DFT results

When Fe1 Na1 P1(101) [P4/nmm] (16.4 Å film) is calculated with DFT (PBEsol), the WF is 4.07 eV.
Experimentally, CuF2 (P21/c) has a cohesive energy of 3.55 eV per atom (heats of formation) and a density of 4.85 g/cm³. When CuF2 (copper(II) fluoride) [Pbca] is calculated with DFT (r2SCAN), the E above hull is 13 meV per atom, the cohesive energy is 3.70 eV atom⁻¹ and the crystal density is 5.12 g/cc.
We ran r2SCAN+rVV10 on Ba1 O1 Se1 Sr1 [Pca21] and found that its average Ba Bader charge is 1.47 e, its average Sr Bader charge is 1.50 e, its average O Bader charge is -1.51 e and its average Se Bader charge is -1.46 e.
We ran DFT (r2SCAN) on C2 Cr1 Tc2 [P63/mmc] and found that its G is 227 GPa and its E is 562 GPa.